First-principles data

| compound | symmetry | case | functional | remark | result |
|---|---|---|---|---|---|
| cubic Ca4H22Mg4Ru3 | P-43m | - | r2SCAN shifted to the HSE06 gap | - | zero-frequency electronic refractive index 2.06; ε_inf 4.26; RI at 589 nm 2.12; V-number 27; direct absorption onset at α = 1 μm⁻¹ 4.30 eV; calculated onset energy in excess of the band gap Eg 0.41 eV |
| Sr2Ag4SnSb3 | P-4m2 | - | r2SCAN+rVV10 | - | nearest-neighbour bond length d(Ag–Sb) 2.68 Å; nearest-neighbour bond length d(Ag–Sn) 2.85 Å; nearest-neighbour bond length d(Sr–Sb) 3.48 Å |
| orthorhombic BaGd2O5Zn | Pnma | - | r2SCAN | - | root mean square displacement (RMSD) of Ba along the crystallographic a axis at 298 K 0.090 Å; b-axis RMS displacement of Ba at 298 K 0.088 Å; root mean square atomic displacement (Ba, ∥ c, 298 K) 0.098 Å; root mean square displacement (RMSD) of Gd along the crystallographic a axis at 298 K 0.062 Å; b-axis RMS displacement of Gd at 298 K 0.065 Å; root mean square atomic displacement (Gd, ∥ c, 298 K) 0.065 Å |
| cubic AgInYZn | F-43m | - | r2SCAN | - | L* (CIELAB colour) 83; CIE 1976 a* coordinate 2; b* 7; CIELAB chroma 7 |
| tetragonal Ba2O4Ta | I4/mmm | - | r2SCAN+rVV10 | - | Vzz at the Ba nucleus 7.36 ×10²¹ V/m²; barium electric field gradient (EFG) asymmetry parameter 0.00; Ba quadrupolar coupling constant CQ (absolute value) 42.0 MHz; maximum barium nuclear quadrupole resonance (NQR) frequency 21.0 MHz; Vzz at the Ta nucleus -15.1 ×10²¹ V/m²; tantalum electric field gradient (EFG) asymmetry parameter 0.00 |
| triclinic Hf3Lu4O12 | P-1 | - | r2SCAN | - | E_f -3.86 eV per atom |
| P4/mmm BaNb7O9(001) on P63mc AlN(10-10) | - | - | r2SCAN+rVV10 with HSE06 band edges | this method failed a lab check: a barrier's change between two metals on one substrate | electron Schottky barrier 3.11 eV; hole Schottky barrier 2.53 eV |
| orthorhombic Gd2Pt | Pnma | - | r2SCAN | - | elastic stiffness constant C11 94.3 GPa; elastic stiffness constant C12 53.3 GPa; elastic stiffness constant C13 55.8 GPa; elastic stiffness constant C22 97.0 GPa; elastic stiffness constant C23 60.8 GPa; elastic stiffness constant C33 104 GPa |
| tetragonal AgFe4Ti5 | P4/mmm | - | r2SCAN | - | partial DOS of Ti 3d states at EF per eV and Ti atom 0.49; partial DOS of Fe 3d states at EF per eV and Fe atom 0.41; partial DOS of Ag 4d states at EF per eV and Ag atom 0.063 |
| trigonal AgIn3La2 | P3m1 | - | r2SCAN | - | per-atom electron population of the occupied In(5s) states 1.1; In 5s-band center vs. EF (occupied states) -5.79 eV; per-atom electron population of the occupied In(5p) states 2.2; In 5p-band center vs. EF (occupied states) -2.11 eV |
| cubic AlFeO6Sr2 | Fm-3m | - | r2SCAN+U | - | modulus of rigidity 113 GPa; modulus of elasticity 276 GPa; transverse contraction ratio 0.22; density ρ 5.44 g/cm³; inverse volume compressibility 162 GPa; universal anisotropy index (5G_V/GR + KV/KR − 6) 0.23 |
| monoclinic MnO6Se2Sr | P2_1/c | - | r2SCAN+U | - | modulus of rigidity 18.9 GPa; modulus of elasticity 48.1 GPa; transverse contraction ratio 0.27; density ρ 4.14 g/cm³; inverse volume compressibility 34.6 GPa; universal anisotropy index (5G_V/GR + KV/KR − 6) 0.64 |
| K3NaSi4 | P21/c | - | r2SCAN | - | average Bader volume of K 24.4 Å3; average Bader volume of Na 11.6 Å3; average Bader volume of Si 38.8 Å3 |
| hexagonal H3LaS3 | P6_3/m | - | r2SCAN | - | effective mass of electrons 1.20 m_e |
| L10 CuAu | P4/mmm | - | r2SCAN | - | per-atom electron population of the occupied Cu(3d) states 9.8; Cu 3d-band center vs. EF (occupied states) -2.55 eV; per-atom electron population of the occupied Au(5d) states 9.7; Au 5d-band center vs. EF (occupied states) -4.88 eV |
| tetragonal CaCo2MgN2 | P-4m2 | double counting: following, bands: r2scan, kelvin: 600 | r2SCAN+DMFT at 600 K, paramagnetic | - | calculated paramagnetic-phase band gap from dynamical mean-field theory 0.0 eV; largest PM-state long-lived site magnetic moment along one axis calculated with DMFT 0.74 Bohr magnetons; maximum DMFT instantaneous local moment √⟨m_z²⟩ 1.57 Bohr magnetons |